{"compound": "TlPtSbO6", "space_group": "P312", "method": "DFT-HSE06", "calculated bandgap [eV]": 1.66}
{"compound": "trigonal OsCoTlO6", "space_group": "No. 149", "method": "r2SCAN+U", "calculated bandgap [eV]": 0.00}
{"compound": "MgZr", "space_group": "P4/nmm", "system": "(110) surface, 10.8 Å film", "method": "DFT-HSE06", "calculated bandgap [eV]": 0.00}
{"compound": "monoclinic Mg2Ag2TeO6", "space_group": "No. 12", "method": "DFT-HSE06", "calculated bandgap [eV]": 2.62}
{"compound": "tetragonal MoSi2", "method": "DFT-r2SCAN", "calculated bandgap [eV]": 0.00}
{"compound": "tetragonal Pd14TiMg", "space_group": "No. 123", "method": "DFT-r2SCAN", "calculated bandgap [eV]": 0.00}
{"compound": "PdSi64", "space_group": "R-3m", "method": "DFT-HSE06", "calculated bandgap [eV]": 0.92}
{"compound": "monoclinic Mg5S3Se2", "space_group": "No. 8", "system": "+1.2% biaxial strain in the (001) plane", "method": "DFT-HSE06", "calculated bandgap [eV]": 3.86}
{"compound": "MgNiN", "space_group": "P4/mmm", "method": "DFT-r2SCAN", "calculated bandgap [eV]": 0.00}
{"compound": "monoclinic KAsSe2", "space_group": "No. 9", "method": "PBE0", "calculated bandgap [eV]": 3.12}
{"compound": "trigonal La2GeBr2", "space_group": "No. 164", "method": "DFT (LDA)", "calculated bandgap [eV]": 0.29}
{"compound": "rhombohedral TiZrPb2O6", "space_group": "No. 160", "method": "DD-RSH-CAM with spin-orbit coupling", "calculated bandgap [eV]": 4.12}
{"compound": "tetragonal Zn2TeS", "space_group": "No. 122", "method": "DFT-HSE06", "calculated bandgap [eV]": 2.57, "experiment": "ZnS0.5Te0.5 (alloy): band gap 2.36 eV"}
{"compound": "Rb2Li2ZnCdSe4", "space_group": "C222", "method": "DD-r2SCANH", "calculated bandgap [eV]": 3.39}
{"compound": "tetragonal FeMnNbSc", "space_group": "No. 131", "system": "+4.5% biaxial strain in the (001) plane", "method": "AM05", "calculated bandgap [eV]": 0.00}
{"compound": "Ag2MgSiS4", "space_group": "Pc", "method": "r2SCANh", "calculated bandgap [eV]": 3.14}